Formula; Symmetry; Theory; Thermal-conductivity-weighted median phonon mean free path at 300 K from r2SCAN BTE calculations [nm]; Relative weight of four-phonon processes in the scattering of heat-conducting phonons at 300 K (r2SCAN Boltzmann transport) [%]; Relative increase in r²SCAN κ_lat at T = 300 K on removing phonon-isotope scattering [%]
NbP; I41md; r2SCAN; 144.6; 2.0; 0